Calculated properties

We ran r²SCAN+rVV10 on Na2SnBr5 [Cmcm] and found that its formation enthalpy is -1.2 eV per atom. When As1 Mg2 Rb2 Sb1 [P4mm, No. 99] is calculated with DFT-PBEsol, the electron effective mass is 0.14 mₑ. We ran DFT-r2SCAN on Ca2 O20 Si8 Th1 [I422, No. 97] and found that its max. phonon frequency is 1298 cm⁻¹, its highest zone-centre LO frequency is 1298 cm⁻¹, its mean phonon frequency is 500 cm⁻¹, its θD (from mean phonon frequency) is 959 K, its width of the widest forbidden frequency range between phonon bands is 183 cm⁻¹ and its zero-point energy (ZPE) is 93.0 meV/atom. When Ce1 Ni2 Sn2 [P4/nmm, No. 129] is calculated with DFT-r2SCAN, the DOS(EF) is 0.65 per eV per atom. When the (31-1) surface of Sr3CaN2I2 [Cm] is calculated with DD-RSH-CAM, as a correction to r²SCAN, the surface electron affinity χ calculated with DD-RSH-CAM is 1.20 eV and the E_vac − E_VBM (DD-RSH-CAM, lowest-energy surface) is 4.67 eV. When As1 Pt1 Te2 Y4 [P2/m, No. 10] is calculated with r²SCAN+rVV10, the average volume per atom is 27 Å3/atom. When Au1 Cr1 Ge1 Se3 [Cmcm, No. 63] is calculated with DFT-r2SCAN, the splitting between the top valence band and the next same-spin band is 0.16 eV. We ran DFT-r2SCAN on Hf1 Mn3 Nb1 Zn1 [P6_3mc, No. 186] and found that its bulk modulus K is 108 GPa. We ran r²SCAN+U+rVV10 on TiOSCl6 [P-1] and found that its mh* (19° from b) is 2.1 mₑ, its mh* (22° from a*) is 2.6 mₑ and its hole eff. mass (2° from ab-plane normal) is 49 mₑ. We ran r²SCAN+rVV10 on Ge1 Nb1 Te6 [Pm, No. 6] and found that its magnetization M is 0.0 μ_B/atom. We ran r²SCAN+rVV10 with HSE06 band edges on MgPSe3(0001) covered by Nb3B4(001) (remark: this method failed a lab check: a barrier's change between two metals on one substrate) and found that its barrier height ΦBn is 1.08 eV and its barrier height ΦBp is 1.92 eV. We ran r²SCAN+rVV10 on Ba1 F10 S2 [C2/c, No. 15] and found that its closest S–F contact distance is 1.59 Å and its closest Ba–F contact distance is 2.61 Å. When Ca1 S3 Y2 [Immm, No. 71] is calculated with DFT-r2SCAN, the daylight transmittance of a 10 nm film is 87 %, the spectral width of the hyperbolic regime is 0.00 eV and the average imaginary part of the interband relative permittivity (800–2500 nm) is 10. When Li1 Zn13 [Fm-3c, No. 226] is calculated with DFT-r2SCAN, the wavelength of the dip in reflectivity is 580 nm and the reflectivity at the dip is 70 %. We ran r²SCANh on R-Nb2O5 and found that its electronic dielectric constant is 4.44, its lowest optical phonon frequency at Γ is 129 cm⁻¹ and its highest Γ-point phonon frequency including LO–TO splitting is 1010 cm⁻¹. When Au2 Mg1 Zn1 [P4/mmm, No. 123] is calculated with DFT-r2SCAN, the unscreened free-carrier plasma energy ħω_p is 8.87 eV, the −Re(ε)/Im(ε) at a wavelength of 633 nm is 1.1, the opaque-surface solar absorptance α_sol is 17 %, the daylight transmittance of a 10 nm film is 19 %, the spectral width of the hyperbolic regime is 0.00 eV and the average imaginary part of the interband relative permittivity (800–2500 nm) is 22. We ran r²SCAN+rVV10 on Al2 Ni1 S4 [R-3m, No. 166] and found that its splitting between the top valence band and the next same-spin band is 0.09 eV. We ran r²SCAN+U on Ni1 O6 Pt1 Sr3 [R-3c, No. 167] and found that its net magnetization is 0.16 T. When Cr1 F6 W1 [R-3, No. 148] is calculated with r²SCAN+U, the mean local plus induced spin moment per Cr atom is 3 μB and the mean local plus induced spin moment per W atom is 3 μB. When K2PtAg3 [P63/mmc] is calculated with r²SCAN+rVV10, the magnetization M is 0.0 μ_B/atom. We ran DFT-r2SCAN on Cd1 Se1 [R3m, No. 160] (remark: signs depend on the cell's orientation) and found that its second harmonic generation (SHG) coefficient d33 is 33.5 pm/V, its second harmonic generation (SHG) coefficient d31 is -16.1 pm/V and its second harmonic generation (SHG) coefficient d22 is 9.25 pm/V. We ran DFT-r2SCAN on Al7 N8 Sc1 [Cm, No. 8] and found that its EFG Vzz (Sc) is 1.76 ×10²¹ V/m², its Sc-site field-gradient asymmetry parameter is 0.25, its Sc NQCC (absolute value) is 9.35 MHz and its highest Sc NQR frequency is 1.99 MHz. We ran DFT-r2SCAN on Al1 Ca3 N3(010) [P2_1/c, No. 14] (terminated by 2 Ca, with Ca beneath) and found that its energy of filled surface states above the top of the valence band is 0.29 eV, its energy separation of unfilled surface states below the conduction-band bottom is 1.32 eV and its mean of the two principal surface stresses (tension positive) is 0.7 N/m. When O6 Se2 Zr1 [P-3m1, No. 164] is calculated with HSE06+D3 (remark: doubtful: it relaxed to a cell whose proportions differ from the given one's by over 8%), the electron effective mass is 0.89 mₑ. We ran optB86b-vdW on Ca1 Cl2 N2 Sr3 [Cm, No. 8] and found that its average volume per atom is 22 Å3/atom. We ran PBEsol+DMFT at 600 K with a fixed double counting, paramagnetic on Fe1 Pt1 Zr2 [Pmma, No. 51] (double counting: fixed, bands: pbesol, kelvin: 600) and found that its energy gap from paramagnetic DMFT is 0.0 eV, its ratio of the DMFT effective mass to the band mass is 1.57, its γ_DMFT per f.u. is 21.8 mJ/(mol K²), its largest screened local moment along one axis from paramagnetic DMFT is 0.83 μB and its largest instantaneous local magnetic moment along one axis from DMFT is 1.96 μB. We ran DFT-r2SCAN on Ba4 Mo3 O10(101) [I4/mmm, No. 139] (O-terminated, with Ba, O, Ba and O beneath and, on the other side, Ba-terminated, with O beneath) and found that its surface energy averaged over both terminations is 1.23 J m-2 and its average tensile surface stress (τ11 + τ22)/2 is 1.5 N/m. When electrons in the conduction band of B2 Cd2 O5 [P-1, No. 2] is calculated with HSE06 + spin-orbit coupling, the thermopower at 600 K for a doping level of 1e+18 cm⁻³ is -479 μV/K, the thermopower at 600 K for a doping level of 1e+19 cm⁻³ is -284 μV/K and the thermopower at 600 K for a doping level of 1e+20 cm⁻³ is -114 μV/K. We ran DFT-r2SCAN on Al3 Ge1 Sr2 [Pmm2, No. 25] and found that its bulk modulus K is 47 GPa. We ran PET-OMAD-S (machine-learned potential) on Cd2 Hg1 Mg1 S4 [I-42m, No. 121] and found that its formation enthalpy is -0.7 eV per atom. We ran r²SCAN, for the best-conducting or the mean polarisation on epsilon-Fe2N-type V2C (remark: above a zero of ε1 at 1.13 eV that is too damped to count) and found that its lowest plasmon energy ħω_p (highest-conductivity or averaged polarization) is 10.99 eV. When Al2 Co7 Fe11 [P-4m2, No. 115] is calculated with DFT-r2SCAN, the misfit strain ε on the GaAs(001) substrate (optimal simple match with symmetry preserved) is 0.0 %.